Computed values

According to GGA-PBEsol, Ga2AlAs3 (space group I-4m2) (+0.75% uniaxial strain along [100]) has a lowest Γ-point phonon frequency excluding acoustic modes (imaginary reported as negative) of 70.79 cm-1, an average κL at 300 K of 28.68 W/mK, an in-plane (⊥ c) lattice thermal conductivity at 300 K of 32.22 W/mK and an isotopically pure lattice thermal conductivity κ_pure at 300 K, averaged over x, y and z of 29.06 W/mK.